Simulation summary

With DFT-r2SCAN, we obtain for the (11-20) surface of In2Ga2AlP5 (space group R3m) (6.0 Å film) a theoretical band gap of 0.9 eV.
With DFT-r2SCAN, we obtain for AlB2-type TiB2 (space group P6/mmm) (-3% biaxial strain in the (0001) plane) a density of states within about 0.2 eV of the Fermi level of 0.114 states/eV per atom, a Drude plasma energy (mean over directions) of 4.063 eV, a Drude plasma energy (in the basal plane) of 4.097 eV, a Drude plasma energy (along c) of 3.995 eV, a resistivity times mean free path, ρλ (mean over directions) of 21.38 10⁻¹⁶ Ω m² and a resistivity times mean free path, ρλ (in the basal plane) of 20.61 10⁻¹⁶ Ω m².
Calculations on wurtzite CdSe (space group P6_3mc) (under 2 GPa) with DFT-PBE yield a theoretical smallest direct gap of 0.605 eV. As measured, CdSe (hexagonal, P63mc) at ambient pressure has a band gap of 1.75 eV.
Calculations on fluorite-type PtAl2 (space group Fm-3m) (under 4.5 GPa) with DFT-PBEsol yield a density of states within about 0.2 eV of the Fermi level of 0.384 states/eV per atom, a mean Fermi velocity of 10.01 10⁵ m/s, a Drude plasma energy (mean over directions) of 8.089 eV and a resistivity times mean free path, ρλ (mean over directions) of 8.042 10⁻¹⁶ Ω m².
With DFT-r2SCAN, we obtain for Pd2 Si2 Y1 (space group I4/mmm) a density of 7.01 g/cm³, a cohesive energy of 5.31 eV/atom and a states at Fermi level of 0.42 per eV per atom.
Calculations on Hg1 Pb1 S2 (space group P-4m2) with DFT-HSE06 yield a theoretical band gap of 1.2 eV.
With r2SCAN+D4, we obtain for ZrCl4 (space group P2/c) a net moment of 0.0 μB per atom.
With TPSS, we obtain for Mo1 Pt1 (space group Pmma) (remark: doubtful: it includes the strain energy of another functional's geometry) an energy of formation of -0.3 eV per atom.
With DFT-r2SCAN, we obtain for As1 Hf1 Rh1 (space group Pnma) a density of 12.19 g/cm³, a cohesive energy of 5.95 eV/atom and a states at Fermi level of 0.06 per eV per atom.
With DFT-r2SCAN, we obtain for Cd1 Cs1 Te3 Y1 (space group R3m) a net moment of 0.0 μB per atom.
Calculations on Cl4 O1 W1 (space group I4) with the Bethe-Salpeter equation (on r2SCAN's bands) yield a binding energy of the lowest singlet exciton by the Bethe-Salpeter equation of 1.164 eV and a height of the lowest singlet exciton above the lowest triplet of 838.0 meV.
With DFT-PBEsol, we obtain for CrB-type NbB (space group Cmcm) (-1% uniaxial strain along [010]) a density of states within about 0.2 eV of the Fermi level of 0.229 states/eV per atom, a mean Fermi velocity of 5.925 10⁵ m/s, a Drude plasma energy (mean over directions) of 4.894 eV, a resistivity times mean free path, ρλ (mean over directions) of 13.95 10⁻¹⁶ Ω m², an energy relative to the unstrained cell of 1.820 meV/atom and a uniaxial stress, positive in tension of -5.296 GPa.